Calculated properties

With Stillinger-Weber (force field), we obtain for Cd5ZnTeS3Se2 (space group Cm) a conventional cell volume (Z = 2) of 629.4 Å³.

Calculations on Mg8S6TeSe (space group Pm) with PBE yield a unit cell volume of 395.1 Å³ and a number of formula units Z of 1.

Calculations on HfZr2PtAu2Al3 (space group Amm2) with r2SCAN yield a conventional cell volume of 325.1 Å³, a number of atoms in the cell of 18 and a volume per atom of 18.06 Å³.

With r²SCAN+rVV10, we obtain for Au2WSiTe5 (space group R3m) a volume of the unit cell (hexagonal axes) of 2303 Å³ and a number of formula units Z of 9.

With r2SCAN, we obtain for hafnium carbodiimide (space group Pbcn) a volume of the unit cell (28 atoms) of 452.2 Å³ and a volume per atom of 16.15 Å³.

Calculations on Rb2CuMnSe4 (space group Fddd) with r²SCAN+rVV10 yield a volume of the unit cell of 1805 Å³ and a number of formula units Z of 8.

Calculations on MnFe3Pd (space group I4mm) with PBEsol yield a cell volume V (10 atoms) of 122.2 Å³.

With HISS, we obtain for Ge13C (space group I-4m2) a unit cell volume of 579.1 Å³, a number of formula units Z of 2 and a volume per atom of 20.68 Å³.

Calculations on ruthenium(IV) sulfide (space group Pnnm) with r2SCAN yield a unit cell volume of 92.28 Å³ and a number of formula units Z of 2.

Calculations on ω-zirconium with PET-OMat-S (machine-learned potential) yield a conventional cell volume of 69.50 Å³, a number of atoms in the cell of 3 and a volume per atom of 23.17 Å³.

With r²SCAN+rVV10, we obtain for Mg4BAsSe4 (space group P4/mmm) a volume of the conventional unit cell (Z = 6) of 1172 Å³.

Calculations on MgCdZnTeO6 (space group R3) with SevenNet-l3i5 (machine-learned potential) yield a unit cell volume (hexagonal axes) of 355.0 Å³ and a number of atoms in the cell of 30.